{"formula": "Y2MnNiGe4 (yttrium manganese nickel germanide)", "sg": "Amm2, no. 38", "xc": "r2SCAN", "Fermi-level DOS projected onto Y 4d orbitals (per eV per Y atom)": 0.54, "Fermi-level DOS projected onto Mn 3d orbitals (per eV per Mn atom)": 0.97, "Fermi-level DOS projected onto Ni 3d orbitals (per eV per Ni atom)": 0.48, "Fermi-level DOS projected onto Ge 4s orbitals (per eV per Ge atom)": 0.060, "Fermi-level DOS projected onto Ge 4p orbitals (per eV per Ge atom)": 0.24}
{"formula": "Ag2MgAlSe4 (silver magnesium aluminum selenide)", "sg": "I-4, no. 82", "xc": "r2SCAN+rVV10", "Fermi-level DOS projected onto Ag 4d orbitals (per eV per Ag atom)": 0.80, "Fermi-level DOS projected onto Al 3p orbitals (per eV per Al atom)": 0.049, "Fermi-level DOS projected onto Se 4p orbitals (per eV per Se atom)": 1.36}
{"formula": "LaPt2InSi (lanthanum platinum indium silicide)", "sg": "P4/nmm, no. 129", "xc": "r2SCAN", "Fermi-level DOS projected onto La 5d orbitals (per eV per La atom)": 0.83, "Fermi-level DOS projected onto La 4f orbitals (per eV per La atom)": 0.088, "Fermi-level DOS projected onto Pt 5d orbitals (per eV per Pt atom)": 0.34, "Fermi-level DOS projected onto In 5s orbitals (per eV per In atom)": 0.037, "Fermi-level DOS projected onto In 5p orbitals (per eV per In atom)": 0.63, "Fermi-level DOS projected onto Si 3p orbitals (per eV per Si atom)": 0.46}
{"formula": "ordered CaIn1.5Ga0.5", "sg": "P3m1, no. 156", "xc": "r2SCAN", "Fermi-level DOS projected onto Ca 3d orbitals (per eV per Ca atom)": 0.13, "Fermi-level DOS projected onto In 5s orbitals (per eV per In atom)": 0.017, "Fermi-level DOS projected onto In 5p orbitals (per eV per In atom)": 0.077, "Fermi-level DOS projected onto Ga 4s orbitals (per eV per Ga atom)": 0.036, "Fermi-level DOS projected onto Ga 4p orbitals (per eV per Ga atom)": 0.085}
{"formula": "La8YIn2 intermetallic", "sg": "Immm, no. 71", "xc": "r2SCAN", "Fermi-level DOS projected onto La 5d orbitals (per eV per La atom)": 1.05, "Fermi-level DOS projected onto La 4f orbitals (per eV per La atom)": 0.11, "Fermi-level DOS projected onto Y 4d orbitals (per eV per Y atom)": 1.02, "Fermi-level DOS projected onto In 5s orbitals (per eV per In atom)": 0.061, "Fermi-level DOS projected onto In 5p orbitals (per eV per In atom)": 0.38}
{"formula": "Sr3YbMn2O8 (strontium ytterbium manganese oxide)", "sg": "Amm2, no. 38", "xc": "r2SCAN+U", "Fermi-level DOS projected onto Sr 4d orbitals (per eV per Sr atom)": 0.004, "Fermi-level DOS projected onto Yb 5d orbitals (per eV per Yb atom)": 0.010, "Fermi-level DOS projected onto Yb 4f orbitals (per eV per Yb atom)": 4.20, "Fermi-level DOS projected onto Mn 3d orbitals (per eV per Mn atom)": 0.20, "Fermi-level DOS projected onto O 2p orbitals (per eV per O atom)": 0.043}
{"formula": "Ca2YZn3 intermetallic", "sg": "P4/mmm, no. 123", "xc": "r2SCAN", "Fermi-level DOS projected onto Ca 3d orbitals (per eV per Ca atom)": 0.54, "Fermi-level DOS projected onto Y 4d orbitals (per eV per Y atom)": 1.04, "Fermi-level DOS projected onto Zn 3d orbitals (per eV per Zn atom)": 0.008}
{"formula": "Sr2Ir4GeSb3", "sg": "P-4m2, no. 115", "xc": "r2SCAN", "Fermi-level DOS projected onto Sr 4d orbitals (per eV per Sr atom)": 0.36, "Fermi-level DOS projected onto Ir 5d orbitals (per eV per Ir atom)": 0.41, "Fermi-level DOS projected onto Ge 4s orbitals (per eV per Ge atom)": 0.028, "Fermi-level DOS projected onto Ge 4p orbitals (per eV per Ge atom)": 0.38, "Fermi-level DOS projected onto Sb 5s orbitals (per eV per Sb atom)": 0.021, "Fermi-level DOS projected onto Sb 5p orbitals (per eV per Sb atom)": 0.28}
{"formula": "Hf4ZnAlC2 (hafnium zinc aluminum carbide)", "sg": "P-6m2, no. 187", "xc": "r2SCAN", "Fermi-level DOS projected onto Hf 5d orbitals (per eV per Hf atom)": 0.61, "Fermi-level DOS projected onto Zn 3d orbitals (per eV per Zn atom)": 0.015, "Fermi-level DOS projected onto Al 3p orbitals (per eV per Al atom)": 0.18, "Fermi-level DOS projected onto C 2p orbitals (per eV per C atom)": 0.085}
{"formula": "NiSnSe4 (nickel tin selenide)", "sg": "C2/m, no. 12", "xc": "r2SCAN+rVV10", "Fermi-level DOS projected onto Ni 3d orbitals (per eV per Ni atom)": 0.19, "Fermi-level DOS projected onto Sn 5s orbitals (per eV per Sn atom)": 0.004, "Fermi-level DOS projected onto Sn 5p orbitals (per eV per Sn atom)": 0.012, "Fermi-level DOS projected onto Se 4p orbitals (per eV per Se atom)": 0.091}
{"formula": "Ni5GaS", "sg": "P4/mmm", "xc": "r2SCAN", "Fermi-level DOS projected onto Ni 3d orbitals (per eV per Ni atom)": 0.60, "Fermi-level DOS projected onto Ga 4s orbitals (per eV per Ga atom)": 0.019, "Fermi-level DOS projected onto Ga 4p orbitals (per eV per Ga atom)": 0.25, "Fermi-level DOS projected onto S 3p orbitals (per eV per S atom)": 0.33}
{"formula": "SnBi3", "sg": "Pmm2", "xc": "r2SCAN+rVV10", "Fermi-level DOS projected onto Sn 5s orbitals (per eV per Sn atom)": 0.13, "Fermi-level DOS projected onto Sn 5p orbitals (per eV per Sn atom)": 0.44, "Fermi-level DOS projected onto Bi 6s orbitals (per eV per Bi atom)": 0.032, "Fermi-level DOS projected onto Bi 6p orbitals (per eV per Bi atom)": 0.32}